First-principles data

* MnAu₉Pt₂ (space group P4/mmm): DFT (PBEsol) cell volume V 197.0 Å³, number of formula units Z 1, volume per atom 16.41 Å³
* TaGe (space group Fm3̄m): HSE06 hybrid DFT cell volume V (8 atoms) 142.0 Å³
* ThNH (space group R3̄m): r2SCAN meta-GGA cell volume V (hexagonal axes, 18 atoms) 274.3 Å³
* AgAu (space group R3̄m): r2SCAN meta-GGA cell volume V (hexagonal axes, Z = 3) 104.3 Å³, volume per atom 17.39 Å³
* Ca2Ag (space group I4/mmm): BEEF-vdW cell volume V 193.0 Å³, number of formula units Z 2, volume per atom 32.16 Å³
* In₂BiO₂ (space group Fmmm): DFT-LDA cell volume V (Z = 4) 367.4 Å³
* AgMnS₂ (space group P6₃/mmc): MACE-MPA-0 (machine-learned potential) cell volume V 146.5 Å³, number of formula units Z 2
* half-Heusler NbIrSn: PET-OMAD-S (machine-learned potential) cell volume V (12 atoms) 235.1 Å³
* Fe₄Co₃Ni (space group Cmmm): DFT (PBE) cell volume V (Z = 2) 185.5 Å³
* cobalt monoselenide (space group Cmcm): DFT (PBE) cell volume V 118.7 Å³, number of atoms in the cell 8
* LaNi₂Ga (space group R3̄m): MACE-MPA-0 (machine-learned potential) cell volume V (hexagonal axes, Z = 3) 222.3 Å³, volume per atom 18.52 Å³
* Rb₂MgCdF₆ (space group Fm3̄m): r2SCAN meta-GGA cell volume V 603.1 Å³, number of atoms in the cell 40
* Li6SeO6 (space group R-3): r2SCAN meta-GGA cell volume V (hexagonal axes) 343.6 Å³, number of atoms in the cell 39, volume per atom 8.810 Å³
* Sc₄AsS₃ (space group I4/mmm): r2SCAN meta-GGA cell volume V (16 atoms) 294.7 Å³
* Nd₃Ti₄O₁₂ (space group Pnma): r²SCAN+U cell volume V (76 atoms) 918.8 Å³
* Hf3Zn2Pb (space group P4/mmm): vdW-DF2 cell volume V (Z = 1) 129.1 Å³
* TaVO₅ (space group P1̄): DFT (PBEsol) cell volume V (14 atoms) 155.1 Å³
* Ba₂Ni₃PdP₈ (space group P4̄m2): HSE06 hybrid DFT cell volume V 251.0 Å³, number of atoms in the cell 14, volume per atom 17.93 Å³
* GdPr3Co8P8 (space group P4/mmm): PBE+U cell volume V 303.0 Å³, number of formula units Z 1
* MgCo₄Ga₃ (space group R3̄m): r2SCAN meta-GGA cell volume V (hexagonal axes, Z = 3) 290.2 Å³, volume per atom 12.09 Å³
* lithium tellurate (space group P4₁22): MACE-MPA-0+D3(BJ) (machine-learned potential) cell volume V (28 atoms) 304.3 Å³, volume per atom 10.87 Å³
* Ca4PBiO (space group I4mm): DFT (PBEsol) cell volume V (14 atoms) 332.4 Å³
* Mo3SiAs3 (space group P63/m): r²SCAN+rVV10 cell volume V (14 atoms) 269.4 Å³
* palladium monosilicide (space group Pm3̄m): r2SCAN meta-GGA cell volume V 27.92 Å³, number of formula units Z 1